- WMoS4 in P-3m1, Mo on W's site, in the growth that favours it most: r2SCAN+rVV10 with HSE06 band edges E$_f$(q = 0, E$_F$ = E$_{VBM}$) -0.06 eV
- TaO(PO4) in P212121, no spin: r2SCAN+U+rVV10 ΔE$_f$ -2.9 eV/atom
- CsBaAs in P4/nmm: DFT (PBEsol) bulk modulus 15 GPa
- Mg6ZnAl in P-6m2: r2SCAN meta-GGA elastic modulus c$_{11}$ 80.4 GPa, elastic modulus c$_{12}$ 35.3 GPa, elastic modulus c$_{13}$ 27.6 GPa, elastic modulus c$_{33}$ 88.2 GPa, elastic modulus c$_{44}$ 18.6 GPa
- rhombohedral H$_3$OCl in R3m: r2SCAN+rVV10 energy above the ground-state hull 0.0 meV per atom, cohesive energy 3.20 eV/atom, mass per unit volume 1.67 g/cm³
- YCu3As2 in P4/nmm, no spin: r2SCAN meta-GGA mass per unit volume 7.23 g/cm³, cohesive energy 4.10 eV/atom, total DOS at the Fermi energy 0.308 per eV per atom
- ScInN2 in I41/amd, at 5 GPa: r2SCAN meta-GGA lowest q = 0 optical phonon frequency ν$_{opt}$ (minus sign if imaginary) 149.8 1/cm, Tr(κ$_L$)/3 at 300 K 17.88 W m⁻¹ K⁻¹, lattice contribution to the thermal conductivity normal to the c axis at 300 K 18.41 W m⁻¹ K⁻¹, lattice thermal conductivity parallel to c (300 K) 16.82 W m⁻¹ K⁻¹, average lattice thermal conductivity of the isotopically pure crystal at 300 K 17.90 W m⁻¹ K⁻¹
- orthorhombic Ge$_4$Se$_9$ in Pca2$_1$, neutral Se vacancy, under Se-rich growth conditions, 4a site at x = 0.11, y = 0.83, z = 0.33: r2SCAN+rVV10 unrelaxed E$_{form}$ 2.13 eV, ΔM$_{net}$ 0.0 μB